Formula	Symmetry	Theory	Result
TiAcLuRaO₆	F-43m	PBE0	atomic volume 14.2 Å³ per atom
Pb₂Li₃Br₇	Cmc2₁	r²SCAN+rVV10	lead 6s occupation number per atom 2.0; VBM-referenced center of mass of the occupied Pb 6s partial DOS -6.37 eV; lead 6p occupation number per atom 1.4; bromine 4p occupation number per atom 5.5; VBM-referenced center of mass of the occupied Br 4p partial DOS -1.62 eV